{"compound": "Sr4SnO5", "space_group": "P21/c", "method": "r²SCAN", "unit cell volume [Å³]": 1450, "number of formula units Z": 8, "volume per atom [Å³]": 18.12}
{"compound": "Te4AsP3Se2", "space_group": "Cm", "method": "PET-OMat-S+D3(BJ) (machine-learned potential)", "unit cell volume [Å³]": 480.7, "number of atoms in the cell": 20}
{"compound": "Hf3Fe", "space_group": "Pm-3n", "method": "PBEsol", "remark": "not the ground state", "unit cell volume [Å³]": 145.8, "number of atoms in the cell": 8, "volume per atom [Å³]": 18.22}
{"compound": "ScHfN2", "space_group": "P63/mmc", "method": "r²SCAN+rVV10", "volume of the conventional unit cell [Å³]": 91.89, "number of atoms in the cell": 8}
{"compound": "Sn5GeSe12", "space_group": "C2", "method": "PET-OMat-S+D3(BJ) (machine-learned potential)", "conventional cell volume [Å³]": 1191, "number of atoms in the cell": 36}
{"compound": "MgMoCu2", "space_group": "P4/mmm", "method": "PET-OMAD-S (machine-learned potential)", "cell volume V [Å³]": 55.31, "number of formula units Z": 1}
{"compound": "RaAl2O4", "space_group": "I-4", "method": "r²SCAN", "volume of the unit cell [Å³]": 233.4, "number of formula units Z": 2}
{"compound": "beta-SiC", "method": "PBE", "unit cell volume [Å³]": 83.97, "number of atoms in the cell": 8}
{"compound": "Rb2TaOCl5", "space_group": "I4mm", "method": "r²SCAN+rVV10", "unit-cell volume [Å³]": 474.5, "number of formula units Z": 2, "volume per atom [Å³]": 26.36}
{"compound": "BaCa2V2O7", "space_group": "Cmcm", "method": "PBE+U", "cell volume (48 atoms) [Å³]": 612.0}
{"compound": "HgCd3Te4", "space_group": "I-42m", "method": "r²SCAN", "unit cell volume [Å³]": 565.0, "number of formula units Z": 2, "volume per atom [Å³]": 35.31}
{"compound": "Y3MgSc3Se8", "space_group": "R-3m", "method": "r²SCAN", "cell volume (hexagonal axes) [Å³]": 1047, "number of formula units Z": 3}
{"compound": "GeSi3", "space_group": "P3", "method": "PET-OMAD-S (machine-learned potential)", "unit cell volume [Å³]": 247.2, "number of formula units Z": 3}
{"compound": "murdochite-type Ni6MnO8", "space_group": "Fm-3m", "method": "PBE", "remark": "not the ground state", "conventional cell volume (Z = 4) [Å³]": 592.0}
{"compound": "Cs2Ir5O10", "space_group": "C2/m", "method": "r²SCAN", "unit cell volume (Z = 2) [Å³]": 455.9}
{"compound": "TlSrTaS4", "space_group": "P21/m", "method": "r²SCAN+rVV10", "unit cell volume (Z = 2) [Å³]": 392.8}